## Mg2SiO4 (Fd-3m), Al on Si's site, in the growth that favours it most
r2SCAN with HSE06 band edges results
remark: further charges may be stable
defect formation energy at the valence band maximum (q = 0): 1.53 eV
defect formation energy at the valence band maximum (q = -1): 3.53 eV

## Cu2CdSiS4 (Pmn21), Cu on Cd's site, in the growth that favours it most
r2SCAN with HSE06 band edges results
defect formation energy at the valence band maximum (q = 0): 0.94 eV
defect formation energy at the valence band maximum (q = -1): 1.07 eV

## yttrium aluminium monoclinic (Y4Al2O9), missing Al atom, 4e site at (0.22, 0.18, 0.63), most favorable growth conditions for the defect
r2SCAN with HSE06 band edges results
remark: further charges may be stable
defect formation energy at the valence band maximum (q = -3): 12.10 eV

## triclinic Au(SeO3)Cl (#2), Cl-site S, 2i, frac. coords. 0.27 0.2 0.43, atomic μ fixed by the host's decomposition phases
r2SCAN+rVV10 with HSE06 band edges results
defect formation energy at the valence band maximum (q = +1): 4.00 eV
defect formation energy at the valence band maximum (q = 0): 5.06 eV
defect formation energy at the valence band maximum (q = -1): 7.47 eV

## sanmartinite (ZnWO4), O-site Cl, Wyckoff site 4g, x = 0.24, y = 0.12, z = 0.6, growth conditions minimizing the defect's E_form
r2SCAN with HSE06 band edges results
defect formation energy at the valence band maximum (q = 0): 2.37 eV
defect formation energy at the valence band maximum (q = -1): 5.95 eV

## cubic Cu2O (#224), missing Cu atom, at the chemical potential limit most favorable to the defect
r2SCAN with HSE06 band edges results
defect formation energy at the valence band maximum (q = -1): 1.54 eV

## beta-BiNbO4, interstitial H, at the chemical potential limit most favorable to the defect
r2SCAN with HSE06 band edges results
remark: further charges may be stable
defect formation energy at the valence band maximum (q = +1): -1.66 eV
defect formation energy at the valence band maximum (q = -1): 4.74 eV

## trigonal SrBi2O6 (#162), Sr-on-Bi antisite defect, reservoirs: phases into which the host would decompose
r2SCAN with HSE06 band edges results
remark: further charges may be stable
defect formation energy at the valence band maximum (q = +2): 0.99 eV
defect formation energy at the valence band maximum (q = +1): 2.84 eV
defect formation energy at the valence band maximum (q = -1): 7.79 eV
defect formation energy at the valence band maximum (q = -2): 9.93 eV
defect formation energy at the valence band maximum (q = -3): 12.49 eV

## monoclinic Sr2NbN3 (#15), N-site O, 8f site at (0.17, 0.34, 0.37), most favorable growth conditions for the defect
r2SCAN with HSE06 band edges results
defect formation energy at the valence band maximum (q = +1): -1.68 eV
defect formation energy at the valence band maximum (q = -1): 3.93 eV

## monoclinic Zn2As2O7 (#15), As-site Si, 8f site at (0.24, 0.02, 0.54), most favorable growth conditions for the defect
r2SCAN with HSE06 band edges results
remark: further charges may be stable
defect formation energy at the valence band maximum (q = +1): 2.60 eV
defect formation energy at the valence band maximum (q = 0): 1.92 eV
defect formation energy at the valence band maximum (q = -1): 3.28 eV

## monoclinic Li4SeO5 (#15), Li-site Tm, 8f site at (0.11, 0.17, 0.44), most favorable growth conditions for the defect
r2SCAN with HSE06 band edges results
remark: further charges may be stable
defect formation energy at the valence band maximum (q = +2): -1.21 eV
defect formation energy at the valence band maximum (q = +1): 1.31 eV
defect formation energy at the valence band maximum (q = 0): 3.76 eV

## tetragonal MgHgZn2Se4 (#121), Mg-site Mn, at the chemical potential limit most favorable to the defect
r2SCAN+rVV10 with HSE06 band edges results
defect formation energy at the valence band maximum (q = -1): 2.85 eV